DFT results

According to hybrid DFT (HSE06), a Se-on-P antisite (Se(P)) in CuAl3P2Se2 in No. 115 has a transition level above valence band (+1/0) of 1.83 eV and a transition level below conduction band (+1/0) of 0.08 eV.
According to DD-RSH-CAM, a N monovacancy (V(N)) in CsCa(N3)3·H2O in No. 2 (site 2i at 0.04 0.82 0.45) has a transition level above valence band (+1/0) of 4.93 eV, a transition level below conduction band (+1/0) of 2.71 eV, a transition level above valence band (0/-1) of 6.07 eV, a transition level below conduction band (0/-1) of 1.57 eV, a transition level above valence band (-1/-2) of 7.04 eV and a transition level below conduction band (-1/-2) of 0.60 eV.
According to hybrid DFT (HSE06), a complex of a F-for-O substitution and a F interstitial (F(O)–F(i)) in monoclinic ZrO2 (remark: F_O–F_i(+2) can rearrange into a lower defect; F_O–F_i can rearrange into a lower defect) has a transition level above valence band (+2/+1) of 0.42 eV and a transition level below conduction band (+2/+1) of 4.79 eV.
At the DFT (r2SCAN) level, a complex of a Li-for-Al substitution and a Zn-for-Al substitution (Li(Al)–Zn(Al)) in AlN shows a transition level above valence band (+1/0) of 0.00 eV, a transition level above valence band (0/-1) of 0.52 eV, a transition level above valence band (-1/-2) of 1.20 eV and a transition level above valence band (-2/-3) of 2.26 eV.
At the r²SCAN with HSE06 band edges level, a H interstitial (H(i)) in CaIr2P2 in No. 154 (remark: further charges may be stable) shows a transition level above valence band (+1/-1) of 0.70 eV and a transition level below conduction band (+1/-1) of 0.02 eV.
According to r²SCAN with HSE06 band edges, a Mo-for-As substitution (Mo(As)) in orthorhombic As2O5 (site 4a at 0.12 0.65 0.9) has a transition level above valence band (+1/0) of 2.70 eV and a transition level below conduction band (+1/0) of 1.07 eV.
At the r²SCAN with HSE06 band edges level, a La-on-Ta antisite (La(Ta)) in LaTa3O9 in No. 62 (site 8d at 0.22 0.0 0.28) shows a transition level above valence band (+2/-2) of 1.16 eV and a transition level below conduction band (+2/-2) of 3.13 eV.
According to r²SCAN with HSE06 band edges, a Cl-for-O substitution (Cl(O)) in y-Y2Si2O7 (site 4f at 0.33 0.08 0.59) (remark: further charges may be stable) has a transition level above valence band (+1/-1) of 5.40 eV and a transition level below conduction band (+1/-1) of 1.67 eV.
At the hybrid DFT (HSE06) level, N on Al's site in Al5C3N in P63mc (site 2b at 1/3 2/3 0.89) (remark: further charges may be stable) shows a transition level above valence band (0/-1) of 1.41 eV, a transition level below conduction band (0/-1) of 0.22 eV, a transition level above valence band (-1/-2) of 1.52 eV and a transition level below conduction band (-1/-2) of 0.10 eV.
At the DD-RSH-CAM level, a H interstitial (H(i)) in ordered Cd0.25Zn0.75Te in No. 215 shows a transition level above valence band (+1/-1) of 1.29 eV and a transition level below conduction band (+1/-1) of 1.20 eV.
At the r²SCAN+rVV10 with HSE06 band edges level, an As monovacancy (V(As)) in anorpiment (As2S3) (site 2i at 0.06 0.14 0.33) shows a transition level above valence band (+1/0) of 0.85 eV, a transition level below conduction band (+1/0) of 1.79 eV, a transition level above valence band (0/-1) of 0.95 eV, a transition level below conduction band (0/-1) of 1.69 eV, a transition level above valence band (-1/-3) of 2.22 eV and a transition level below conduction band (-1/-3) of 0.42 eV.
According to DD-RSH-CAM, a Re-for-Mo substitution (Re(Mo)) in ordered W0.5Mo0.5TeSe in No. 187 (remark: further charges may be stable) has a transition level above valence band (+1/0) of 1.01 eV and a transition level below conduction band (+1/0) of 0.03 eV.